r2SCAN meta-GGA predicts that V3Cr2Al (space group P4/mmm) has a formation energy of -0.08 eV per atom.